| formula | symmetry | method | θCW without 4f moments [K] |
|---|---|---|---|
| monoclinic IrNaO₆Pr₂ | P2₁/c | r²SCAN | 11 |